DFT results

Compound  Space group  System  experiment  Method  Remark  Result
La2GeSe  P4/mmm  -  -  r2SCAN+rVV10  -  5d-projected local density of states at the Fermi level per eV per lanthanum atom 0.22; 4f-projected local density of states at the Fermi level per eV per lanthanum atom 0.047; 4s-projected local density of states at the Fermi level per eV per germanium atom 0.003; 4p-projected local density of states at the Fermi level per eV per germanium atom 0.34; 4p-projected local density of states at the Fermi level per eV per selenium atom 0.017
TiBaO₃  P6₃/mmc  (101̄1)-oriented surface, outermost layer BaO₂ (out of BaO₃), subsurface Ba, from the bulk band edges  TiBaO3 (P4mm): surface electron affinity 3.82 eV  hybrid DFT (HSE06)  -  surface EA 1.85 eV
MoVO₅  Cm  at a temperature of 600 K  -  r2SCAN+U  -  κ_L ∥ a (within one 100 nm grain) 2.2 W/(m·K); lattice thermal conductivity along the b axis within a single 100 nm grain 5.3 W/(m·K); intragrain lattice thermal conductivity along c for a grain size of 100 nm 2.4 W/(m·K)
Pt₃MnO₆  Cmmm  -  -  DFT (r2SCAN)  -  formation energy per atom -0.94 eV/atom
CeEuCo2Ge2C  Cm  -  -  DFT (r2SCAN)  -  formation energy per atom -0.51 eV/atom
corundum (Al₂O₃)  -  interstitial O neighboring Ge at the Al position (Oᵢ–Ge_Al)  -  hybrid DFT (HSE06)  the host may rearrange around O_i(+2)  binding energy (> 0 is attractive) for p-type limit, E_F = E_v -0.46 eV
WBO4  I-4  -  -  rSCAN  doubtful: it includes the strain energy of another functional's geometry  formation energy per atom -2.06 eV/atom
Sr₂GeO₄  Fddd  p-type conduction  -  HSE06 with spin–orbit coupling  -  Seebeck coefficient at 300 K and a carrier concentration of 1e+18 cm⁻³ 721 μV K⁻¹; Seebeck coefficient at 300 K and a carrier concentration of 1e+19 cm⁻³ 523 μV K⁻¹; Seebeck coefficient at 300 K and a carrier concentration of 1e+20 cm⁻³ 326 μV K⁻¹; Seebeck coefficient at 300 K and a carrier concentration of 1e+21 cm⁻³ 137 μV K⁻¹
Zr5Sn3B  P63/mcm  (10-10) surface, ending in Sn over Zr  -  DFT (r2SCAN)  -  tensile surface stress τ averaged over in-plane directions 2.7 N/m
C₂₆H₂₆S₂  P1̄  -  -  r2SCAN+rVV10  -  electron effective mass along a 1.7 mₑ
SnNiTe₄  P2/m  -  -  r2SCAN+rVV10  -  interband part of Im ε(ω) at a photon energy of 3 eV 9.1; interband part of Im ε(ω) at a photon energy of 5 eV 7.7
Zn₃PtNb₂  P6₃/mmc  -  -  DFT (r2SCAN)  -  mean Bader basin volume V_Bader of Nb 15.9 Å³; mean Bader basin volume V_Bader of Pt 20.7 Å³; mean Bader basin volume V_Bader of Zn 12.6 Å³